Compound, Space group, Case, Method, Remark, Result
meyerhofferite (CaB3O3(OH)5·H2O), -, "(212) surface plane, H-terminated, with OH (out of BO3H3), CaOH2 (out of CaBO3H2), a half layer of O, H, a half layer of O, BO2 (out of CaBO3H2), BO, BO3H3, 2 H, BO2H2 (out of BO3H3), BO, CaBO3H2, 2 O and H beneath, from the bulk band edges", DFT-HSE06, -, VBM depth below vacuum 7.1 eV
Hf2TiNi4Ge4, Immm, -0.8% uniaxial strain along [010], MACE-MPA-0 (machine-learned potential), -, volume 15 Å^3/atom
CuAu7Al2, #139, -, DFT-r2SCAN, -, spectral reflectance R(λ) at 450 nm 63 %; spectral reflectance R(λ) at 550 nm 78 %; spectral reflectance R(λ) at 633 nm 85 %; spectral reflectance R(λ) at 650 nm 87 %
"largely disordered Sr deposited on amorphous HfO2, with 2 O/nm² at the interface", -, -, DFT-r2SCAN, a learned potential made the glass; this method failed its lab check, WF_eff 3.228 eV